DFT results

r2SCAN with HSE06 band edges run on Ag2CuAsO4 [P1], interstitial H finished: (0/1+) defect level above the top of the valence band = 0.99 eV, (0/1+) defect level below the bottom of the conduction band = 0.11 eV
HSE06 run on amorphous Si0.3636N0.1818O0.4545, vacant N site, mean over sites (remark: this method failed its lab check in oxides; a learned potential made the glass; HSE06 spreads holes too much in silica; often metastable) finished: (1+/2+) defect level above the top of the valence band = -0.03 eV, (1+/2+) defect level below the bottom of the conduction band = 5.49 eV